r2SCAN+rVV10 predicts that amorphous Si42C41H17 at 1.916 g/cm³ (remark: a learned potential made the glass) has a harmonic heat capacity (100 K) of 0.186 J/(g K), a harmonic heat capacity (150 K) of 0.362 J/(g K), a harmonic heat capacity (200 K) of 0.533 J/(g K), a harmonic heat capacity (250 K) of 0.683 J/(g K), a harmonic heat capacity (300 K) of 0.809 J/(g K) and a harmonic heat capacity (400 K) of 0.992 J/(g K). r2SCAN gives ScCo2Al10 (Cmcm, No. 63) a wavelength (dip in reflectance) of 480 nm and a reflectance (dip in reflectance) of 59 %. r2SCAN+SOC predicts that electrons as charge carriers in CaMg5Se6 (C2/m, No. 12) has a highest power factor over relaxation time (300 K) of 6.6 ×10¹⁰ W/(m K² s), a highest power factor over relaxation time (600 K) of 20 ×10¹⁰ W/(m K² s) and a highest power factor over relaxation time (900 K) of 35 ×10¹⁰ W/(m K² s). r2SCAN+rVV10 gives CaAgZnCl5 (C2/c, No. 15) a field gradient Vzz (Ag) of 8.79 ×10²¹ V/m², a field gradient's asymmetry (Ag) of 0.82, a field gradient Vzz (Ca) of 1.93 ×10²¹ V/m², a field gradient's asymmetry (Ca) of 0.78, a quadrupole coupling size (Ca) of 1.91 MHz and a highest NQR line (Ca) of 0.382 MHz.